Simulation summary

Q: What does DFT-PBE give for BiCrOS2 (Pnma, No. 62)?
A: The volume of the unit cell (20 atoms) is 351.6 Å³ and the volume per atom is 17.58 Å³.

Task: estimate the r²SCAN+rVV10 result for Fr2NaYbCl6 (Fm-3m).
Answer: volume of the unit cell 1203 Å³ and number of formula units Z 4